Computed values

DFT-r2SCAN gives cubic Yb2Ge (Fm-3m) a unit-cell volume (12 atoms) of 344.3 Å³.

HSE12s predicts that tetragonal NbRh3In2 (P4/mmm) has a unit cell volume of 95.57 Å³ and a number of atoms in the cell of 6.

DFT-r2SCAN predicts that body-centered cubic V has a cell volume of 26.60 Å³ and a number of atoms in the cell of 2.

BEEF-vdW predicts that infinite-layer LaNiO2 has a conventional cell volume (Z = 1) of 54.24 Å³ and a volume per atom of 13.56 Å³.

EAM (force field) gives orthorhombic Co7Cu2Ag (Amm2) a unit cell volume (Z = 2) of 239.2 Å³.

DFT-r2SCAN gives rhombohedral Fe3SnGe (R-3m) a unit-cell volume (hexagonal axes) of 458.7 Å³ and a number of formula units Z of 6.

DFT-PBE gives orthorhombic SbGa2P2As (Imm2) a cell volume of 285.8 Å³, a number of formula units Z of 2 and a volume per atom of 23.82 Å³.

DFT-r2SCAN gives rhombohedral CdHg6S7 (R3m) a unit cell volume (hexagonal axes, Z = 3) of 1090 Å³.

DFT-r2SCAN gives orthorhombic K2TlNpO5 (Immm) a unit cell volume of 332.1 Å³ and a number of formula units Z of 2.

PET-OMAD-S (machine-learned potential) gives Pb3Ta2O8 (C2) a cell volume V of 389.5 Å³ and a number of formula units Z of 2.

DFT (LDA) gives rhombohedral Ba2AgSi (R3m) a cell volume V (hexagonal axes) of 432.3 Å³ and a number of formula units Z of 3.

r²SCAN+U gives orthorhombic NiGaO3 (Pnma) a unit cell volume (60 atoms) of 604.8 Å³.

PET-MAD-S 1.6 (machine-learned potential) gives monoclinic AlGa3TiO8 (Cm) a unit cell volume (26 atoms) of 283.2 Å³.

DFT-r2SCAN predicts that orthorhombic ordered In0.4Ga0.6As0.2Sb0.8 (Imm2) has a volume of the unit cell (20 atoms) of 600.1 Å³.

HSE12s gives orthorhombic Si2CGe (Fmm2) a unit cell volume (Z = 4) of 259.1 Å³.

DFT-PBE gives tetragonal ordered Mg0.5Cd0.5Ag (P4/mmm) a cell volume (4 atoms) of 75.83 Å³.